We ran MS-PBEl on Ag2ZnHfTe4 (space group I-42m, No. 121) and found that its unit cell volume (16 atoms) is 509.0 Å³.